First-principles data

Within HSE06, Ag4KCsRb2S4 (C2/m) ((100) biaxial strain, ε = -1%) is found to have a maximum first-shell bond length around sulfur of 2.534 Å and an ε⊥ (normal to the (100) plane) of 0.659 %.